r2SCAN run on Ca2Yb(BO3)2 (C2/m, No. 12) finished: solar-weighted absorptance of an optically thick sample = 90 %, luminous transmittance T_lum for a 10 nm thin film = 92 %, width of the energy range where the principal components of Re ε differ in sign = 0.00 eV, average interband contribution to Im(ε) in the 800–2500 nm range = 1.9
r2SCAN run on LiHoGe (P-62m) finished: solar-weighted absorptance of an optically thick sample = 52 %, luminous transmittance T_lum for a 10 nm thin film = 21 %, width of the energy range where the principal components of Re ε differ in sign = 0.00 eV, average interband contribution to Im(ε) in the 800–2500 nm range = 11
r2SCAN+rVV10 run on SrPdZrTe3 (P21/m) finished: solar-weighted absorptance of an optically thick sample = 64 %, luminous transmittance T_lum for a 10 nm thin film = 39 %, width of the energy range where the principal components of Re ε differ in sign = 0.00 eV, average interband contribution to Im(ε) in the 800–2500 nm range = 3.9
r2SCAN run on LaCu3P2 (C2/m, No. 12) finished: solar-weighted absorptance of an optically thick sample = 53 %, luminous transmittance T_lum for a 10 nm thin film = 26 %, width of the energy range where the principal components of Re ε differ in sign = 0.00 eV, average interband contribution to Im(ε) in the 800–2500 nm range = 19
r2SCAN+rVV10 run on Sr5CaAs4 (Immm, No. 71) finished: solar-weighted absorptance of an optically thick sample = 73 %, luminous transmittance T_lum for a 10 nm thin film = 53 %, width of the energy range where the principal components of Re ε differ in sign = 0.00 eV, average interband contribution to Im(ε) in the 800–2500 nm range = 0.99
r2SCAN+rVV10 run on La4ScSb5 (I4/mmm, No. 139) finished: solar-weighted absorptance of an optically thick sample = 60 %, luminous transmittance T_lum for a 10 nm thin film = 36 %, width of the energy range where the principal components of Re ε differ in sign = 0.00 eV, average interband contribution to Im(ε) in the 800–2500 nm range = 12